Simulation summary

crystal & space group & functional & result \\
\hline
hexagonal NaPt$_3$B & P6/mmm & r²SCAN & Pt 5d orbital occupancy per atom 9.0; occupied Pt 5d band center relative to the Fermi level -3.47 eV; B 2p orbital occupancy per atom 2.5; occupied B 2p band center relative to the Fermi level -5.46 eV \\
tetragonal BaPdInSn$_2$ & I4mm & r²SCAN & In 5p orbital occupancy per atom 2.2; occupied In 5p band center relative to the Fermi level -2.73 eV; Sn 5s orbital occupancy per atom 1.5; occupied Sn 5s band center relative to the Fermi level -7.01 eV; Sn 5p orbital occupancy per atom 2.8; occupied Sn 5p band center relative to the Fermi level -2.55 eV \\
monoclinic KGeNbO$_5$ & C2/c & r²SCAN & Nb 4d orbital occupancy per atom 2.5; occupied Nb 4d band centre relative to the VBM -3.32 eV; O 2p orbital occupancy per atom 5.0; occupied O 2p band centre relative to the VBM -1.93 eV \\
rhombohedral Sr$_2$PdSi & R3m & r2SCAN+rVV10 & Pd 4d orbital occupancy per atom 9.5; occupied Pd 4d band center relative to the Fermi level -3.46 eV; Si 3p orbital occupancy per atom 3.6; occupied Si 3p band center relative to the Fermi level -2.19 eV \\